tetragonal Ga5As3Sb2 (I-4m2); HSE06; volume of the conventional unit cell: 505.2 Å³; number of formula units Z: 2; volume per atom: 25.26 Å³
orthorhombic BaSrPdO3 (Imm2); r²SCAN; volume of the conventional unit cell (12 atoms): 195.7 Å³
La2Zn2In (P4/mbm); r2SCAN+SOC; volume of the conventional unit cell: 255.8 Å³; number of formula units Z: 2
rhombohedral BaPb3 (R-3m); MACE-MPA-0 (machine-learned potential); volume of the conventional unit cell (hexagonal axes): 1260 Å³; number of atoms in the cell: 36
cubic ScIrNiIn (F-43m); LDA; volume of the conventional unit cell: 245.8 Å³; number of formula units Z: 4; volume per atom: 15.36 Å³
trigonal HgSi18C18 (P3m1); r²SCAN; volume of the conventional unit cell: 395.9 Å³; number of formula units Z: 1
rock-salt BaO (Fm-3m); LAK; volume of the conventional unit cell: 175.9 Å³; number of formula units Z: 4; volume per atom: 21.99 Å³
monoclinic C17H15N2O2 (Cc); r2SCAN+rVV10; volume of the conventional unit cell: 1269 Å³; number of formula units Z: 4